Calculated properties

When Au4Ni2La3 in C2/m is calculated with DFT (r2SCAN), the resistivity × MFP, worst axis is 19.2 ×10⁻¹⁶ Ω m².